Simulation summary

| Crystal | Space group | Theory | Remark | Result |
|---|---|---|---|---|
| FePSe3 | R-3 | rev-vdW-DF2 | doubtful: it relaxed to a cell whose proportions differ from the given one's by over 8% | conventional cell volume (hexagonal axes, 30 atoms) 580.6 Å³ |
| Li4 O5 W1 | C2/c, #15 | DFT (r2SCAN) | - | cell volume (40 atoms) 408.0 Å³ |
| Ag2 Al1 Sc3 | P-3m1, #164 | DFT-PBEsol | - | unit cell volume (Z = 1) 115.8 Å³ |
| Hf7 N1 | P63/mmc, #194 | DFT (r2SCAN) | - | cell volume 316.5 Å³; number of formula units Z 2 |
| As4 Si3 | P63/m, #176 | PET-OMat-S (machine-learned potential) | - | unit-cell volume 357.3 Å³; number of atoms in the cell 14 |
| CH2ClI | Pna21, #33 | r²SCAN+D3(BJ) | - | unit cell volume (40 atoms) 791.4 Å³ |
| Sc6GeTe5 | C2/m | HISS | - | volume of the unit cell 590.2 Å³; number of formula units Z 2 |
| NH6AsO4 | I-42d | hybrid DFT (HSE06) | - | unit cell volume 466.1 Å³; number of formula units Z 4; volume per atom 9.710 Å³ |
| Zr3BiN | Pm-3m | DFT (r2SCAN) | - | cell volume 94.25 Å³; number of atoms in the cell 5 |
| VO | C2/m | r²SCAN+U | - | cell volume V (Z = 10) 200.0 Å³ |
| caesium tribromide | R-3m, #166 | DFT (r2SCAN) | - | cell volume V (hexagonal axes, 12 atoms) 710.9 Å³; volume per atom 59.24 Å³ |
| Hf1 O8 V1 Zr2 | Pmm2, #25 | MACE-MPA-0 (machine-learned potential) | - | conventional cell volume (Z = 1) 134.0 Å³ |